1. α-Ta5Si3 (space group I4/mcm): DFT (PBEsol) unit-cell volume 500.3 Å³, number of formula units Z 4
2. K$_{2}$Sn$_{2}$O$_{5}$ (space group C2/m, monoclinic): DFT (PBEsol) unit-cell volume (18 atoms) 320.3 Å³
3. AuAg$_{2}$Zn (space group P4/mmm, tetragonal): PET-OMAD-S (machine-learned potential) unit-cell volume 63.73 Å³, number of formula units Z 1, volume per atom 15.93 Å³
4. Ba$_{4}$Si$_{3}$Ge$_{9}$ (space group Cm, monoclinic): PET-MAD-S 1.6 (machine-learned potential) unit-cell volume 793.3 Å³, number of formula units Z 2
5. eta-AuSn$_{4}$ (space group Ccce, orthorhombic): PET-OMAD-S (machine-learned potential) unit-cell volume (20 atoms) 495.9 Å³
6. FePtAl2 (space group P4/mmm): hybrid DFT (HSE06) unit-cell volume 50.55 Å³, number of formula units Z 1
7. ordered Hg$_{0.2}$Zn$_{0.8}$Se$_{0.8}$Te$_{0.2}$ (space group Imm2, orthorhombic): Stillinger-Weber (force field) unit-cell volume (20 atoms) 499.2 Å³
8. ZrTeHBr (space group R3m, rhombohedral): DFT-LDA unit-cell volume (hexagonal axes, 12 atoms) 240.2 Å³
9. TiNb2Ru4Al (space group R-3m): MS-PBEl unit-cell volume (hexagonal axes, Z = 3) 355.3 Å³, volume per atom 14.81 Å³
10. Hf2N2Se (space group P-3m1): DFT (PBEsol) unit-cell volume (Z = 1) 73.04 Å³
11. Si8GeC5Sn2 (space group Cm): GFN1-xTB (tight binding) unit-cell volume (32 atoms) 502.2 Å³
12. Cs$_{2}$InCl$_{5}$ (space group P4/mmm, tetragonal): hybrid DFT (HSE06) unit-cell volume 298.6 Å³, number of formula units Z 1, volume per atom 37.32 Å³